compound & space group & system & functional & remark & result \\
\hline
monoclinic Ga2Na2GeO6 & C2/m & Ge(Ga) center, optimal growth conditions for forming the defect & r2SCAN with HSE06 band edges & further charges may be stable & formation energy E_f of the defect with charge +1 for a Fermi level at the top of the valence band -3.02 eV; formation energy E_f of the defect with charge -1 for a Fermi level at the top of the valence band 7.00 eV \\
tetragonal ThNI & P4/nmm & Mn(Th) center, optimal growth conditions for forming the defect & r2SCAN+rVV10 with HSE06 band edges & further charges may be stable & formation energy E_f of the defect with charge +1 for a Fermi level at the top of the valence band 2.04 eV; formation energy E_f of the defect with charge 0 for a Fermi level at the top of the valence band 2.43 eV; formation energy E_f of the defect with charge -1 for a Fermi level at the top of the valence band 2.99 eV; formation energy E_f of the defect with charge -2 for a Fermi level at the top of the valence band 5.78 eV \\
monoclinic Ag4P2S7 & C2/c & As(S) center, 4e site, x = 0, y = -0.0, z = 0.25, in the growth limit that most favours the defect & r2SCAN with HSE06 band edges & - & formation energy E_f of the defect with charge +1 for a Fermi level at the top of the valence band 1.00 eV; formation energy E_f of the defect with charge 0 for a Fermi level at the top of the valence band 1.46 eV; formation energy E_f of the defect with charge -1 for a Fermi level at the top of the valence band 2.60 eV \\
orthorhombic ZnCd3O4 & Pmn21 & Vac(Zn) center, optimal growth conditions for forming the defect & r2SCAN with HSE06 band edges & further charges may be stable & formation energy E_f of the defect with charge +4 for a Fermi level at the top of the valence band 3.78 eV; formation energy E_f of the defect with charge +2 for a Fermi level at the top of the valence band 3.33 eV; formation energy E_f of the defect with charge +1 for a Fermi level at the top of the valence band 4.04 eV; formation energy E_f of the defect with charge 0 for a Fermi level at the top of the valence band 4.58 eV; formation energy E_f of the defect with charge -1 for a Fermi level at the top of the valence band 5.61 eV; formation energy E_f of the defect with charge -2 for a Fermi level at the top of the valence band 6.75 eV \\